r²SCAN+rVV10 gives Y4RhTe2S in P2/m an electron occupation of the 4d subshell per yttrium atom of 2.0, a band center ε_4d − E_F of occupied Y states of -2.92 eV, an electron occupation of the 4d subshell per rhodium atom of 8.4, a band center ε_4d − E_F of occupied Rh states of -2.58 eV, an electron occupation of the 5s subshell per tellurium atom of 1.7 and a band center ε_5s − E_F of occupied Te states of -12.23 eV.
HSE06 gives Cs2IrBr6 in Fm-3m a calculated band-gap energy of 1.03 eV.